Simulation summary

[r2SCAN+rVV10] rhombohedral BiAlO₃(112̄0)/α-CdP₂(100) interface: work per unit area to separate the interface into two free surfaces = 0.962 J/m2, shortest interfacial contact distance = 2.21 Å, interfacial dipole = 0.227 eV
[r2SCAN+rVV10] I-42d ZnSnP2(110) on Fd-3m La2Hf2O7(110): work per unit area to separate the interface into two free surfaces = 0.82 J/m2, shortest interfacial contact distance = 2.03 Å, interfacial dipole = 1.51 eV